Calculated properties

Ti₄ZnCoN₂ (space group #38) by HSE06 → volume of the conventional unit cell (Z = 2) 189.6 Å³
YTaO4 (space group Cmc21) by PET-MAD-S 1.6+D3(BJ) (machine-learned potential) → volume of the conventional unit cell 308.9 Å³, number of formula units Z 4
Ga₂InAsSb₂ (space group #119) by PBEsol → volume of the conventional unit cell (Z = 2) 274.5 Å³, volume per atom 22.87 Å³
TaRhCu4 (space group F-43m) by PET-OMat-S (machine-learned potential) → volume of the conventional unit cell 309.9 Å³, number of atoms in the cell 24